First-principles data

## Rh₂TaSi in I4/mmm, #139
r²SCAN results
free-carrier plasma energy without interband screening: 4.46 eV
minimum unscreened plasma energy over polarizations: 4.30 eV
first (lowest) plasmon energy: 17.03 eV
solar-weighted absorptance of an optically thick sample: 46 %
visible light transmission (VLT) through a 10 nm film: 20 %
spectral extent of optical hyperbolicity: 0.00 eV

## SrPd₄In₂ in I4/mcm, #140
r²SCAN results
free-carrier plasma energy without interband screening: 4.63 eV
minimum unscreened plasma energy over polarizations: 4.04 eV
first (lowest) plasmon energy: 8.70 eV
LSPR quality factor −ε′/ε″ (λ = 633 nm): 0.50
solar-weighted absorptance of an optically thick sample: 38 %
visible light transmission (VLT) through a 10 nm film: 36 %

## TiTeSe in P2₁/m, #11
r²SCAN+rVV10 results
free-carrier plasma energy without interband screening: 1.81 eV
minimum unscreened plasma energy over polarizations: 0.75 eV
first (lowest) plasmon energy: 18.63 eV
solar-weighted absorptance of an optically thick sample: 56 %
visible light transmission (VLT) through a 10 nm film: 51 %
spectral extent of optical hyperbolicity: 0.00 eV

## CoPdGe₄ in R3̄m, #166
r²SCAN results
free-carrier plasma energy without interband screening: 4.69 eV
minimum unscreened plasma energy over polarizations: 3.85 eV
first (lowest) plasmon energy: 18.07 eV
LSPR quality factor −ε′/ε″ (λ = 633 nm): 0.10
solar-weighted absorptance of an optically thick sample: 41 %
visible light transmission (VLT) through a 10 nm film: 26 %

## CoNi₂PdN in P4/mmm, #123
r²SCAN results
free-carrier plasma energy without interband screening: 3.60 eV
minimum unscreened plasma energy over polarizations: 3.49 eV
LSPR quality factor −ε′/ε″ (λ = 633 nm): 0.18
solar-weighted absorptance of an optically thick sample: 44 %
visible light transmission (VLT) through a 10 nm film: 33 %
spectral extent of optical hyperbolicity: 0.00 eV

## ordered PdGe₀.₅Si₀.₅ in Pmn2₁, #31
r²SCAN results
free-carrier plasma energy without interband screening: 5.17 eV
minimum unscreened plasma energy over polarizations: 4.74 eV
first (lowest) plasmon energy: 18.19 eV
solar-weighted absorptance of an optically thick sample: 43 %
visible light transmission (VLT) through a 10 nm film: 23 %
spectral extent of optical hyperbolicity: 0.00 eV

## Sr₃Pt₂Bi₄ in C2/m, #12
r²SCAN+rVV10 results
free-carrier plasma energy without interband screening: 2.74 eV
minimum unscreened plasma energy over polarizations: 1.54 eV
first (lowest) plasmon energy: 11.11 eV
solar-weighted absorptance of an optically thick sample: 49 %
visible light transmission (VLT) through a 10 nm film: 35 %
spectral extent of optical hyperbolicity: 0.00 eV

## Y₂RhGa in P2₁/m, #11
r²SCAN results
free-carrier plasma energy without interband screening: 3.29 eV
minimum unscreened plasma energy over polarizations: 2.61 eV
first (lowest) plasmon energy: 13.32 eV
LSPR quality factor −ε′/ε″ (λ = 633 nm): 0.29
solar-weighted absorptance of an optically thick sample: 41 %
visible light transmission (VLT) through a 10 nm film: 32 %

## Ag₄AuSb in Pm, #6
r²SCAN results
free-carrier plasma energy without interband screening: 5.90 eV
minimum unscreened plasma energy over polarizations: 5.29 eV
first (lowest) plasmon energy: 9.37 eV
LSPR quality factor −ε′/ε″ (λ = 633 nm): 0.93
solar-weighted absorptance of an optically thick sample: 28 %
visible light transmission (VLT) through a 10 nm film: 28 %

## C15 CaNi2 in Fd-3m
r²SCAN results
free-carrier plasma energy without interband screening: 3.30 eV
first (lowest) plasmon energy: 9.26 eV
LSPR quality factor −ε′/ε″ (λ = 633 nm): 0.43
solar-weighted absorptance of an optically thick sample: 39 %
visible light transmission (VLT) through a 10 nm film: 32 %
average interband ε₂ between 800 and 2500 nm: 43

## Ca₂MgPt₄Ge₃ in P4̄m2, #115
r²SCAN results
free-carrier plasma energy without interband screening: 4.17 eV
minimum unscreened plasma energy over polarizations: 3.33 eV
first (lowest) plasmon energy: 14.32 eV
LSPR quality factor −ε′/ε″ (λ = 633 nm): 0.77
solar-weighted absorptance of an optically thick sample: 38 %
visible light transmission (VLT) through a 10 nm film: 43 %

## Y₂Ir₂Sn in Immm, #71
r²SCAN results
free-carrier plasma energy without interband screening: 3.94 eV
minimum unscreened plasma energy over polarizations: 3.21 eV
first (lowest) plasmon energy: 12.69 eV
solar-weighted absorptance of an optically thick sample: 48 %
visible light transmission (VLT) through a 10 nm film: 32 %
spectral extent of optical hyperbolicity: 0.00 eV